Within r2SCAN meta-GGA, Y2Ni2O7 (P-1) is found to have a unit cell volume of 293.0 Å³ and a number of formula units Z of 2.
zinc silicate-II was studied in PET-OMAD-S (machine-learned potential), where its unit cell volume (28 atoms) equals 317.9 Å³ and its volume per atom equals 11.35 Å³.
Ca2 O6 Pb1 Ti1 (Fm-3m, cubic) was studied in r2SCAN meta-GGA, where its unit cell volume (Z = 4) equals 519.2 Å³.
Within DFT (PBEsol), Ta4GeSi7 (C2) is found to have a unit cell volume (24 atoms) of 349.4 Å³.
Cl2 Cu2 Mg3 O4 (I4/mmm, tetragonal) was studied in r2SCAN+D3(BJ), where its unit cell volume equals 279.8 Å³ and its number of atoms in the cell equals 22.
Al2 Rh2 Y1 (Fmmm, orthorhombic) was studied in r2SCAN meta-GGA, where its unit cell volume equals 356.6 Å³ and its number of formula units Z equals 4.
Ag1 Co2 (P4/mmm, tetragonal) was studied in DFT (PBEsol), where its unit cell volume equals 48.06 Å³ and its number of atoms in the cell equals 3.
Cr5 Ge3 (I4/mcm, tetragonal) was studied in PBE0, where its unit cell volume equals 503.0 Å³ and its number of formula units Z equals 4.
Au1 Co1 Sn8 (C222, orthorhombic) was studied in r2SCAN meta-GGA, where its unit cell volume (Z = 2) equals 473.9 Å³ and its volume per atom equals 23.70 Å³.
Within DFT (PBE), Sc3GaN4 (Pm-3m) is found to have a unit cell volume of 89.32 Å³, a number of atoms in the cell of 8 and a volume per atom of 11.17 Å³.
Within DFT (PBEsol), Ga3 N2 P1 (P3m1, trigonal) is found to have a unit cell volume (Z = 2) of 167.7 Å³ and a volume per atom of 13.97 Å³.
Within DFT (PBEsol), PbBi2HfO6 (R3) is found to have a unit cell volume (hexagonal axes) of 466.6 Å³ and a number of formula units Z of 3.
Al1 As2 Ga1 (Pmn21, orthorhombic) was studied in GFN1-xTB (tight binding), where its unit cell volume equals 182.4 Å³, its number of formula units Z equals 2 and its volume per atom equals 22.79 Å³.
S2 Se2 Sn1 V1 (Pm, monoclinic) was studied in PBE+D3(BJ), where its unit cell volume (6 atoms) equals 127.0 Å³ and its volume per atom equals 21.17 Å³.
Hf1 Se2 Te6 W2 Zr1 (Pm, monoclinic) was studied in rev-vdW-DF2, where its unit cell volume equals 307.5 Å³ and its number of formula units Z equals 1.
Within DFT (PBE), simple cubic germanium (Pm-3m, cubic) is found to have a unit cell volume of 20.33 Å³ and a number of atoms in the cell of 1.
Within HSE06 hybrid DFT, Mo3W2Ru (P4/mmm) is found to have a unit cell volume (6 atoms) of 91.71 Å³ and a volume per atom of 15.29 Å³.
Within MACE-MPA-0 (machine-learned potential), Ba5Sb2OS (P4/mmm) is found to have a unit cell volume (9 atoms) of 336.9 Å³.
Within r2SCAN meta-GGA, NbC (niobium carbide) (P63/mmc, hexagonal) is found to have a unit cell volume of 47.48 Å³ and a number of formula units Z of 2.
Within r2SCAN meta-GGA, Y2SbO2 (Fmmm) is found to have a unit cell volume (20 atoms) of 392.4 Å³.
Within MS-B86bl, Ag1 S3 Sn1 Tl1 (Cmcm, orthorhombic) is found to have a unit cell volume (24 atoms) of 596.5 Å³.
SnF4 (I4/mmm) was studied in PET-MAD-S 1.6+D3(BJ) (machine-learned potential), where its unit cell volume (Z = 2) equals 129.9 Å³.
Within r2SCAN+rVV10, Au2Sn2O3 (P1) is found to have a unit cell volume of 823.8 Å³ and a number of formula units Z of 8.
NbMoCu6 (P4/mmm) was studied in SOGGA, where its unit cell volume (8 atoms) equals 100.6 Å³.
Within DFT (PBE), KLiNb2O6 (R3) is found to have a unit cell volume (hexagonal axes) of 391.8 Å³ and a number of formula units Z of 3.
Au1 Ni1 Sr3 (C2/m, monoclinic) was studied in r2SCAN+rVV10, where its unit cell volume equals 678.7 Å³ and its number of atoms in the cell equals 20.
Within r2SCAN meta-GGA, Ba1 Mg1 Se4 Sn1 (P4/nbm, tetragonal) is found to have a unit cell volume (Z = 2) of 445.8 Å³.
Al1 Ga3 P4 (P-43m, cubic) was studied in GFN1-xTB (tight binding), where its unit cell volume equals 177.7 Å³ and its number of formula units Z equals 1.
Within DFT (PBEsol), As2 Ge9 Te9 (Cm, monoclinic) is found to have a unit cell volume (Z = 2) of 1024 Å³.
Within PET-OMat-S (machine-learned potential), Cd3 Mg1 S2 Se2 (R3m, rhombohedral) is found to have a unit cell volume (hexagonal axes) of 653.3 Å³ and a number of formula units Z of 3.
CsNO2 (P3121) was studied in r2SCAN+rVV10, where its unit cell volume (12 atoms) equals 238.7 Å³.
B1 C2 Ca1 Y1 (P21/m, monoclinic) was studied in r2SCAN meta-GGA, where its unit cell volume (Z = 2) equals 148.1 Å³.